Computed values

crystal & space group & theory & remark & result \\
\hline
Ti2Fe & Cmcm & r2SCAN & - & volume of the unit cell 168.8 Å³; number of atoms in the cell 12 \\
La3ScO6 & R-3 & SG4 & - & volume of the unit cell (hexagonal axes, 60 atoms) 968.6 Å³; volume per atom 16.14 Å³ \\
Pd4Cu3Sn2 & C2/m & PBEsol & - & volume of the unit cell (18 atoms) 264.7 Å³ \\
Na2BiAsS4 & P1 & r²SCAN+rVV10 & - & volume of the unit cell (8 atoms) 187.4 Å³ \\
CaCo7O12 & Im-3 & PET-OMat-S (machine-learned potential) & not the ground state & volume of the unit cell 369.1 Å³; number of atoms in the cell 40; volume per atom 9.227 Å³ \\
ScInO3 & R-3 & AM05 & - & volume of the unit cell (hexagonal axes, Z = 6) 399.5 Å³ \\
rubidium tellurate & I4/mmm & LDA & - & volume of the unit cell (14 atoms) 213.0 Å³; volume per atom 15.21 Å³ \\
betaII-lithium cobalt orthosilicate & - & PBE & - & volume of the unit cell (Z = 2) 166.7 Å³; volume per atom 10.42 Å³ \\
SrLaCu4 & Pmmm & r2SCAN & - & volume of the unit cell 127.9 Å³; number of formula units Z 1; volume per atom 21.32 Å³ \\
lithium trifluoroberyllate & P2_1/c & r²SCAN0 & - & volume of the unit cell 362.0 Å³; number of atoms in the cell 40 \\
TaZnGaMg & I-4m2 & MACE-MPA-0 (machine-learned potential) & - & volume of the unit cell (8 atoms) 132.9 Å³; volume per atom 16.61 Å³ \\
NbSnC2 & R3m & PBEsol & - & volume of the unit cell (hexagonal axes) 180.3 Å³; number of formula units Z 3 \\
MnAlGe & I4mm & WC & - & volume of the unit cell (6 atoms) 77.27 Å³; volume per atom 12.88 Å³ \\
MnFeGaO4 & Imma & r²SCAN+U & - & volume of the unit cell 306.6 Å³; number of atoms in the cell 28; volume per atom 10.95 Å³ \\
SnGe & F-43m & MACE-MPA-0 (machine-learned potential) & - & volume of the unit cell 227.8 Å³; number of formula units Z 4; volume per atom 28.48 Å³ \\
KLiTaNbO6 & R3 & MACE-MPA-0+D3(BJ) (machine-learned potential) & - & volume of the unit cell (hexagonal axes) 374.4 Å³; number of formula units Z 3 \\